First-principles data

triclinic Li2CoW2O8 (space group P-1, triclinic) / r2SCAN+U / unit cell volume (13 atoms) 135.8 Å³ / volume per atom 10.45 Å³
PbNi(CN)4 (space group P2/c) / r2SCAN+rVV10 / unit-cell volume 333.0 Å³ / number of formula units Z 2 / volume per atom 16.65 Å³
trigonal Nb4CN (space group P-3m1, trigonal) / hybrid DFT (HSE06) / unit cell volume (6 atoms) 82.00 Å³
tetragonal Ba2Mg2As2O (space group I4/mmm, tetragonal) / DFT (r2SCAN) / volume of the unit cell 331.9 Å³ / number of formula units Z 2
tetragonal TaP (space group I4_1md, tetragonal) / DFT-PBE / volume of the unit cell (8 atoms) 127.5 Å³
coloradoite (HgTe) / revPBE / unit cell volume (8 atoms) 304.3 Å³
orthorhombic Ni3Ag2CuSn2 (space group Pmm2, orthorhombic) / DFT (r2SCAN) / unit cell volume (8 atoms) 118.2 Å³ / volume per atom 14.77 Å³
trigonal V6CO2 (space group P-31m, trigonal) / MACE-MPA-0 (machine-learned potential) / conventional cell volume (9 atoms) 119.4 Å³